DFT results

| Crystal | Symmetry | Functional | Result |
|---|---|---|---|
| Li6PaO6 | R-3m | r2SCAN meta-GGA | formation energy -2.5 eV per atom |
| Ag1 Al1 Ga1 Ni1 | #99 | SevenNet-l3i5 (machine-learned potential) | lowest optical phonon at the zone centre (negative if imaginary) 46.22 cm⁻¹ |
| Ag2 Cd1 S3 Si1 Te1 | #8 | HSE06 hybrid DFT | electronic permittivity 6.17; refractive index 2.48; birefringence 0.104; reflectance below the gap 0.182; electronic polarisability 29.3 Å³ per formula unit |
| H6 O6 Rb3 Sc1 | #167 | r2SCAN meta-GGA | electron effective mass 0.54 electron masses |